Calculated properties

1. ZrAg$_2$TeO$_6$ (space group R$\bar{3}$, No. 148): r²SCAN electrons per atom (filled shells, Te 5p) 1.2, band centre from the valence band top (filled shells, Te 5p) -6.37 eV, electrons per atom (filled shells, O 2p) 5.0, band centre from the valence band top (filled shells, O 2p) -3.22 eV
2. Gd$_5$Po$_2$O$_{10}$Cl$_3$ (space group C2/m, No. 12): r²SCAN electrons per atom (filled shells, O 2p) 4.9, band centre from the valence band top (filled shells, O 2p) -1.89 eV, electrons per atom (filled shells, Cl 3p) 5.6, band centre from the valence band top (filled shells, Cl 3p) -1.86 eV
3. FeTeSe (space group Pmn2$_1$, No. 31): r²SCAN electrons per atom (filled shells, Se 4p) 4.6, band centre from the Fermi level (filled shells, Se 4p) -3.81 eV
4. Sn$_3$ZnNi$_4$Ca$_2$ (space group P$\bar{4}$m2, No. 115): r²SCAN electrons per atom (filled shells, Sn 5p) 3.4, band centre from the Fermi level (filled shells, Sn 5p) -2.90 eV
5. PuTh$_2$Ca$_3$P$_6$ (space group C2/m, No. 12): r2SCAN+rVV10 electrons per atom (filled shells, P 3p) 4.1, band centre from the valence band top (filled shells, P 3p) -1.51 eV
6. WMo3Fe8 (space group P3m1): r²SCAN electrons per atom (filled shells, W 5d) 5.0, band centre from the Fermi level (filled shells, W 5d) -2.59 eV, electrons per atom (filled shells, Mo 4d) 5.4, band centre from the Fermi level (filled shells, Mo 4d) -2.43 eV, electrons per atom (filled shells, Fe 3d) 6.7, band centre from the Fermi level (filled shells, Fe 3d) -2.81 eV
7. Cs$_2$Te$_4$O$_9$ (space group I$\bar{4}$2d, No. 122): r²SCAN electrons per atom (filled shells, Cs 5p) 6.0, band centre from the valence band top (filled shells, Cs 5p) -6.91 eV, electrons per atom (filled shells, Te 5s) 1.4, band centre from the valence band top (filled shells, Te 5s) -8.13 eV, electrons per atom (filled shells, Te 5p) 1.9, band centre from the valence band top (filled shells, Te 5p) -4.32 eV
8. Tl2Zr(PO4)2 (space group P-3): r²SCAN electrons per atom (filled shells, P 3p) 1.0, band centre from the valence band top (filled shells, P 3p) -4.96 eV, electrons per atom (filled shells, O 2p) 5.0, band centre from the valence band top (filled shells, O 2p) -2.56 eV
9. SnNbLa (space group P4/nmm, No. 129): r²SCAN electrons per atom (filled shells, Sn 5s) 1.3, band centre from the Fermi level (filled shells, Sn 5s) -7.33 eV, electrons per atom (filled shells, Sn 5p) 2.9, band centre from the Fermi level (filled shells, Sn 5p) -2.03 eV
10. C$_{12}$H$_{11}$FO$_4$S (space group P$\bar{1}$, No. 2): r2SCAN+rVV10 electrons per atom (filled shells, C 2p) 2.7, band centre from the valence band top (filled shells, C 2p) -5.21 eV, electrons per atom (filled shells, H 1s) 0.7, band centre from the valence band top (filled shells, H 1s) -5.67 eV, electrons per atom (filled shells, O 2p) 4.4, band centre from the valence band top (filled shells, O 2p) -4.21 eV
11. Zn$_2$Pt$_5$Ti (space group I4/mmm, No. 139): r²SCAN electrons per atom (filled shells, Ti 3d) 2.7, band centre from the Fermi level (filled shells, Ti 3d) -2.94 eV, electrons per atom (filled shells, Pt 5d) 9.1, band centre from the Fermi level (filled shells, Pt 5d) -3.54 eV, electrons per atom (filled shells, Zn 3d) 10, band centre from the Fermi level (filled shells, Zn 3d) -7.35 eV
12. Cu$_4$CaP$_3$ (space group P4/mmm, No. 123): r²SCAN electrons per atom (filled shells, Cu 3d) 9.7, band centre from the Fermi level (filled shells, Cu 3d) -3.57 eV, electrons per atom (filled shells, P 3p) 4.3, band centre from the Fermi level (filled shells, P 3p) -4.62 eV